First-principles data

We ran r2SCAN on HfNiRhZn (F4̄3m) and found that its volume of the conventional unit cell (Z = 4) is 231.8 Å³.

When Tb2MgS4 (Pca21) is calculated with r2SCAN, the volume of the conventional unit cell is 1225 Å³ and the number of formula units Z is 8.

We ran PET-OMat-S (machine-learned potential) on Al₃As₂Sb (Imm2) and found that its volume of the conventional unit cell (Z = 2) is 307.4 Å³ and its volume per atom is 25.61 Å³.

When HfZr₄N₆ (Cmcm) is calculated with PBEsol, the volume of the conventional unit cell is 524.9 Å³ and the number of atoms in the cell is 44.

When CdHgSeTe (Pmc2₁) is calculated with HSE06, the volume of the conventional unit cell is 257.8 Å³, the number of formula units Z is 2 and the volume per atom is 32.22 Å³.

We ran HSE06 on Ni₃In₂Se₂ shandite and found that its volume of the conventional unit cell (hexagonal axes) is 361.3 Å³, its number of atoms in the cell is 21 and its volume per atom is 17.21 Å³.

When CdMgZnSSe₂ (Cc) is calculated with MACE-MPA-0 (machine-learned potential), the volume of the conventional unit cell (Z = 4) is 614.7 Å³.

We ran r2SCAN on ZnAu2F12 (C2/c) and found that its volume of the conventional unit cell is 784.8 Å³ and its number of formula units Z is 4.